Calculations on L12 MnPt3 with AM05 yield a lowest optical phonon at the zone centre (negative if imaginary) of 127.4 cm⁻¹.
With a thermal average over PBEsol's bands (fitted to HSE06's), we obtain for CdSc2O4 [#227] an electrons' conductivity mass on HSE06's bands of 0.407 mₑ.
Calculations on holes in Sr2ZnMoO6 [Fm-3m] with HSE06 + SOC yield a highest power factor over relaxation time (300 K) of 70 ×10¹⁰ W/(m K² s), a highest power factor over relaxation time (600 K) of 120 ×10¹⁰ W/(m K² s) and a highest power factor over relaxation time (900 K) of 150 ×10¹⁰ W/(m K² s).
With r²SCAN+rVV10 shifted to the HSE06 gap, we obtain for KCuTcCl6 [#163] a refractive index at long wavelengths of 2.22, an electronic permittivity of 4.92, a refractive index at 589 nm of 1.40, a birefringence at long wavelengths of 0.645, a birefringence at 589 nm of 0.896 and an onset of direct absorption at 1 per μm of 1.33 eV.
Calculations on KY(TeO3)2 [#62] (single point on the r2SCAN geometry) with LC-ωPBE yield a calculated band gap of 9.33 eV.
Calculations on Hg2GeSe4 [#82] (for T = 300 K) with r²SCAN+rVV10 yield a lattice thermal conductivity (a) of 1.2 W/(m K), a lattice thermal conductivity (b) of 1.2 W/(m K) and a lattice thermal conductivity (c) of 0.89 W/(m K).
With r²SCAN+rVV10, we obtain for RbLiPaBr6 [#163] a net magnetic moment of 0.11 μB per atom.
Calculations on CuCd2(PO4)2 [#2] with r2SCAN yield an energy above hull of 0.0 meV/atom, a cohesive energy of 4.67 eV/atom and a density of 4.83 g/cm³.
With r²SCAN+U+rVV10 shifted to the HSE06 gap, we obtain for Co3CrO8 [C2/m] a refractive index at long wavelengths of 2.71, an electronic permittivity of 7.36, a refractive index at 589 nm of 3.04, a birefringence at long wavelengths of 0.681, a birefringence at 589 nm of 0.858 and an onset of direct absorption at 1 per μm of 2.26 eV.
With G0W0+BSE, we obtain for BaSrScSbO6 [R3] a binding energy of the lowest direct exciton of 0.599 eV and a refractive index at 589 nm with excitons of 1.991.
With r²SCAN0, we obtain for GdPdBi [F-43m] a formation energy of -1.21 eV per atom.
Calculations on LaMg2VN4 [#31] with r2SCAN (remark: signs depend on the cell's orientation) yield an electrons' part of the Pockels coefficient (r33) of 1.64 pm/V, an electrons' part of the Pockels coefficient (r51) of -1.40 pm/V, an electrons' part of the Pockels coefficient (r13) of -1.30 pm/V, an electrons' part of the Pockels coefficient (r42) of -0.64 pm/V and an electrons' part of the Pockels coefficient (r23) of -0.69 pm/V.
With HSE06, we obtain for CeEu2TaO6 [P21/c] a sizes of the largest moments within atomic spheres (Eu) of 6.74 μB and a sizes of the largest moments within atomic spheres (Ce) of 0.94 μB.
With r²SCAN+rVV10 with HSE06 band edges, we obtain for interstitial Cd (Cd_i) in CdZnTe2 [#115] (remark: further charges may be stable) an emission width at 300 K (hole capture at charge +1) of 0.30 eV.
Calculations on C8H15FN6O4S [P-1] with r²SCAN+rVV10 yield an electrons per atom (filled shells, C 2p) of 2.4, a band centre from the valence band top (filled shells, C 2p) of -5.89 eV, an electrons per atom (filled shells, H 1s) of 0.6, a band centre from the valence band top (filled shells, H 1s) of -6.70 eV, an electrons per atom (filled shells, O 2p) of 4.8 and a band centre from the valence band top (filled shells, O 2p) of -3.00 eV.
Calculations on Cu3Ta14S24 [#1] with r2SCAN yield a states at the Fermi level of 0.24 per eV per atom.
Calculations on Cu3Au-type ScIr3 with r2SCAN yield a density of states within about 0.2 eV of the Fermi level of 0.980 states/eV per atom, a mean Fermi velocity of 4.125 10⁵ m/s, a Drude plasma energy (mean over directions) of 6.480 eV and a resistivity times mean free path, ρλ (mean over directions) of 6.215 10⁻¹⁶ Ω m².
Calculations on Y3Pt4Ge6 [#11] with r2SCAN yield an elastic constant (C46) of -0.4 GPa.
Calculations on MnVI6 [#12] with r²SCAN+U+rVV10 yield a plasma frequency of 1.30 eV, a rms Fermi velocity of 1.79 ×10⁵ m/s, a resistivity times mean free path of 57.8 ×10⁻¹⁶ Ω m², a lowest plasma frequency of 1.05 eV, a highest plasma frequency of 1.42 eV and a resistivity times mean free path along best axis of 50.7 ×10⁻¹⁶ Ω m².
With r²SCAN+rVV10, we obtain for the Zn(0001)/Ti-terminated Ti2SnC(0001) interface a work of separation of 3.39 J/m², a work of adhesion (at most twice the metal's surface energy) of 1.15 J/m², a contact angle of 0 degrees and a spacing of 2.14 Å.
With r2SCAN, we obtain for Ba4YRu3O12 [Cm] an energy above hull of 5 meV/atom, a cohesive energy of 5.66 eV/atom and a density of 6.47 g/cm³.
Calculations on Zn2GeS4 [#121] with r2SCAN (remark: signs depend on the cell's orientation) yield an electrons' part of the Pockels coefficient (r41) of -2.38 pm/V and an electrons' part of the Pockels coefficient (r63) of -2.48 pm/V.
With r2SCAN, we obtain for ZrWO4 [#13] a density of 7.79 g/cm³, an energy above competing phases of 209 meV/atom and a cohesive energy of 6.87 eV/atom.
Calculations on Sr2CuGe [#160] with PBEsol yield a lowest optical phonon at the zone centre (negative if imaginary) of 78.45 cm⁻¹.
With r2SCAN, we obtain for Ba2CuO2F2 [#139] an energy above hull of 7 meV/atom, a cohesive energy of 5.05 eV/atom and a density of 6.06 g/cm³.
With r²SCAN + SOC, we obtain for ScAlSe3 [#40] a undoped Seebeck coefficient with scattering by density of states (900 K) of 740 μV/K.
With HSE06 + SOC, we obtain for electron transport in Ba2AuSb [#225] a Seebeck coefficient at 600 K (doping 1e+18 per cm³) of -576 μV/K, a Seebeck coefficient at 600 K (doping 1e+19 per cm³) of -380 μV/K, a Seebeck coefficient at 600 K (doping 1e+20 per cm³) of -194 μV/K and a Seebeck coefficient at 600 K (doping 1e+21 per cm³) of -66 μV/K.
With HSE06, we obtain for a Ni-for-Mg substitution (Ni_Mg) in Bi2MgO4 [#12] a transition level above valence band (+2/+1) of 0.38 eV, a transition level below conduction band (+2/+1) of 2.84 eV, a transition level above valence band (+1/0) of 0.73 eV and a transition level below conduction band (+1/0) of 2.50 eV.
Calculations on VFeO3 [R3c] with HSE06 yield a formation energy of -2.20 eV per atom.
Calculations on Fe2NiPt9 [#123] with r2SCAN yield a field gradient's asymmetry (Fe) of 0.00, a field gradient Vzz (Ni) of -9.78 ×10²¹ V/m², a field gradient's asymmetry (Ni) of 0.00, a quadrupole coupling size (Ni) of 38.3 MHz and a highest NQR line (Ni) of 19.2 MHz.
Calculations on KAuH2Cl8 [P-1] with r²SCAN+rVV10 shifted to the HSE06 gap yield a refractive index at 589 nm (perpendicular to the bc plane) of 1.74, a refractive index at 589 nm (at 44° from c) of 1.93 and a refractive index at 589 nm (at 30° from b) of 2.07.
Calculations on Pd2ZrO6 [#162] (for T = 300 K) with r2SCAN yield a cubic forces at classical thermal displacements percent of harmonic of 13, a four phonon percent of heat carrying phonons scattering of 3 and a tunnelling percent of conductivity of 1.